DFT results

vdW-DF-C09 gives ZrHfSc6Mg4 [I4/mmm, tetragonal] a unit cell volume of 546.6 Å³ and a number of formula units Z of 2.
r2SCAN predicts that Na10Hg2S7 [C2] has a unit cell volume (38 atoms) of 930.2 Å³ and a volume per atom of 24.48 Å³.
r²SCAN+U+rVV10 predicts that Cu2MgO4 [I41/amd] has a unit cell volume (Z = 4) of 307.2 Å³.
r²SCAN+rVV10 predicts that La4PS3 [I4/mmm, tetragonal] has a unit cell volume of 413.1 Å³ and a number of atoms in the cell of 16.
PBEsol gives Sc6O [P-31m, trigonal] a unit cell volume of 141.2 Å³ and a number of atoms in the cell of 7.
r2SCAN gives RuKO3 [R-3, rhombohedral] a unit cell volume (hexagonal axes, 30 atoms) of 435.6 Å³.
LDA predicts that alpha-molybdenum disilicide has a unit cell volume (6 atoms) of 78.52 Å³.
HSE06 predicts that double perovskite NbScBa2O6 has a unit cell volume (40 atoms) of 554.8 Å³.
r²SCAN+U gives ferric oxide [Cmc2_1, orthorhombic] a unit cell volume of 318.2 Å³ and a number of formula units Z of 4.
CHGNet 0.3.0 (machine-learned potential) predicts that Hf6O [P-31m] has a unit cell volume of 137.1 Å³ and a number of formula units Z of 1.
r²SCAN+U gives elpasolite CeNaCs2F6 a unit cell volume of 780.0 Å³, a number of formula units Z of 4 and a volume per atom of 19.50 Å³.
vdW-DF2 gives α-PtTi a unit cell volume of 67.52 Å³, a number of atoms in the cell of 4 and a volume per atom of 16.88 Å³.
PET-MAD-S 1.6 (machine-learned potential) gives Ga5NP4 [Imm2] a unit cell volume (Z = 2) of 363.4 Å³.
r2SCAN gives Y2Pd4Zn3 [Cmce] a unit cell volume of 631.4 Å³ and a number of atoms in the cell of 36.
PBEsol predicts that AlNbTiC [P-3m1, trigonal] has a unit cell volume (8 atoms) of 112.6 Å³ and a volume per atom of 14.08 Å³.
PBEsol predicts that GaAu2NiSc4 [R-3m, rhombohedral] has a unit cell volume (hexagonal axes) of 430.2 Å³ and a number of atoms in the cell of 24.
r2SCAN predicts that RuIrW2 [P4/mmm, tetragonal] has a unit cell volume of 59.53 Å³ and a number of formula units Z of 1.
r2SCAN predicts that 2H-silver aluminate has a unit cell volume of 88.08 Å³, a number of atoms in the cell of 8 and a volume per atom of 11.01 Å³.
r²SCAN+D4 predicts that iodine pentoxide [Pc, monoclinic] has a unit cell volume (14 atoms) of 220.2 Å³.
r2SCAN gives CdAuKS2 [P2/c, monoclinic] a unit cell volume of 261.9 Å³ and a number of formula units Z of 2.
PET-OMat-S (machine-learned potential) gives VTaN2 [P-6, hexagonal] a unit cell volume of 127.1 Å³ and a number of atoms in the cell of 12.
PBEsol gives chalcopyrite cadmium tin arsenide a unit cell volume (16 atoms) of 448.4 Å³.
r2SCAN gives Au2Pd [P-3m1, trigonal] a unit cell volume of 49.92 Å³ and a number of formula units Z of 1.
r²SCAN+rVV10 gives K6SBr2Cl2 [C2/m, monoclinic] a unit cell volume of 803.4 Å³ and a number of formula units Z of 2.
r2SCAN predicts that Nb5HfSc6O24 [P-1, triclinic] has a unit cell volume of 846.7 Å³ and a number of formula units Z of 2.
PBEsol gives HfCoPdIn [F-43m] a unit cell volume (16 atoms) of 255.2 Å³.
r2SCAN gives Mg6Ba2Si2Ge [Ima2, orthorhombic] a unit cell volume (Z = 4) of 1144 Å³.
AM05 predicts that Sn4PbSeTe4 [I4mm, tetragonal] has a unit cell volume (20 atoms) of 617.2 Å³.
PBEsol predicts that LuLaK2Te4 [C2/m, monoclinic] has a unit cell volume (Z = 2) of 566.7 Å³ and a volume per atom of 35.42 Å³.
r2SCAN gives PbCa [Pm-3m, cubic] a unit cell volume (Z = 1) of 60.18 Å³.
r²SCAN+rVV10 gives PbCsPSe4 [Pnma, orthorhombic] a unit cell volume (Z = 4) of 870.0 Å³.
WC gives In2LuLa5N2 [I4/mmm, tetragonal] a unit cell volume of 508.1 Å³ and a number of formula units Z of 2.